First-principles data

L21 Ag2InPr by PBEsol, harmonic → maximum phonon frequency (PBEsol) 152 1/cm, largest-magnitude imaginary phonon wavenumber from PBEsol (written as a negative number, 0 if there is none) 0 1/cm, minimum PBEsol ω_opt at Γ (< 0 if imaginary) 88 1/cm
Ta2VN3 in P-62m by MACE-MPA-0 (machine-learned potential) → lowest q = 0 optical phonon frequency ν_opt (minus sign if imaginary) 69.78 1/cm
defect chalcopyrite HgGa2Se4 in I-4 by r2SCAN → ion-clamped dielectric constant 7.61
SrCu2P4 in Fddd by r2SCAN → E_form -0.54 eV/atom
ClInTe in #58 by optB86b-vdW → net spin moment 0.00 μB per atom
FeGaMn3S6 in #156 by r2SCAN → net spin moment 0.00 μB per atom
K2AuAsS4 in P21/m by r²SCAN+rVV10 → net spin moment 0.00 μB per atom
type-a CuF3K by HSE06 → computed min. direct gap 4.47 eV